Calculated properties

compound	symmetry	functional	result
trigonal BaSi2	P-3m1, trigonal	PBEsol	conventional cell volume 73.90 Å³; number of atoms in the cell 3
Al2BaS4	P4/nbm, tetragonal	r2SCAN	cell volume V 359.7 Å³; number of formula units Z 2
GeLi2Se4Sn	Cm, monoclinic	r2SCAN	unit cell volume 401.4 Å³; number of formula units Z 2
SiW	Cmmm, orthorhombic	optB88-vdW	unit cell volume 59.56 Å³; number of atoms in the cell 4